First-principles data

r2SCAN+U gives CeAgRbBr5 (space group C2/c, no. 15) a magnetic moment of 1.00 μB per formula unit.

DFT-HSE06 predicts that t-HfO2 has a magnetic moment of 0.00 μB per formula unit.

DFT-r2SCAN gives Pd6Co7 (space group R-3m, no. 166) a magnetic moment of 15.59 μB per formula unit.

DFT-r2SCAN gives TiSi3 (space group P4/nmm, no. 129) a magnetic moment of 0.00 μB per formula unit.

DFT-PBEsol predicts that NbMoCo6 (space group P-6m2) (remark: doubtful) has a magnetic moment of 0.00 μB per formula unit.

PBE+U predicts that Eu2OsGa6Al2 (space group P4/mmm) has a magnetic moment of 0.00 μB per formula unit.

r2SCAN+rVV10 predicts that SnAg2Te2 (space group P-3m1, no. 164) has a magnetic moment of 0.00 μB per formula unit.

DFT-r2SCAN gives Ti5C4O2 (space group P-3m1, no. 164) a magnetic moment of 0.00 μB per formula unit.

r2SCAN+rVV10 gives Bi2O3 (space group P-42_1c, no. 114) a magnetic moment of 0.00 μB per formula unit.

r2SCAN+U predicts that FeBa2F6 (space group I4/mmm, no. 139) has a magnetic moment of 0.00 μB per formula unit.

r2SCAN+rVV10 gives TiBaSi3O9 (space group P6_3, no. 173) a magnetic moment of 0.00 μB per formula unit.

DFT-r2SCAN gives NiFeP (space group P-62m, no. 189) (remark: other calculations of this phase find no net moment) a magnetic moment of 2.22 μB per formula unit.

DFT-r2SCAN gives CdRb6O4 (space group P6_3mc, no. 186) a magnetic moment of 0.00 μB per formula unit.

r2SCAN+rVV10 gives CsIr2P2 (space group I4/mmm) a magnetic moment of 0.00 μB per formula unit.

DFT-r2SCAN predicts that AlSi8As (space group R3m) has a magnetic moment of 0.00 μB per formula unit.

DFT-r2SCAN predicts that Zn3AuGaS5 (space group P1) has a magnetic moment of 0.00 μB per formula unit.